Simulation summary

| Crystal | Symmetry | System | Functional | Shear modulus [GPa] | Elastic modulus (E) [GPa] |
|---|---|---|---|---|---|
| Ga2RhRuY2 | Pmn21, no. 31 | - | PBE | 33.6 | 91 |
| AgHoSiO4 | Pnma, no. 62 | - | r²SCAN | 40.8 | 111 |
| Be4NiCo | P4/mmm, no. 123 | - | r²SCAN | 132 | 317 |
| CoNiAl2 | P4/mmm | no spin | r²SCAN | 95 | 243 |
| AlTiAu2 | Fm-3m, no. 225 | - | r²SCAN | 26 | 73 |
| Cd3Cs2GeAs4 | C222, no. 21 | - | r2SCAN+rVV10 | 16 | 41 |
| LuTaO4 | P2/c | - | r²SCAN | 42 | 116 |
| tetragonal zircon BiVO4 | I41/amd | - | r²SCAN | 38 | 103 |
| WO3 | Pnma, no. 62 | - | r2SCAN+rVV10 | 59 | 142 |
| NaTl-type InNa | - | - | r²SCAN | 17 | 43 |
| Be2Ru2Si | I4/mmm, no. 139 | - | r²SCAN | 70 | 190 |
| HgAg3CsTe3 | Cmme, no. 67 | - | r2SCAN+rVV10 | 5 | 14 |